Simulation summary

crystal	symmetry	case	theory	defect's acceptor level by DD-RSH-CAM, above the valence-band top [eV]	defect's deepest level by DD-RSH-CAM, from the nearer band edge [eV]
Cd2Zn2TeSe3	#5	substitutional Ag on the Cd site	the study of a defect in DD-RSH-CAM (with r²SCAN+rVV10's lattice and size correction)	0.57	0.57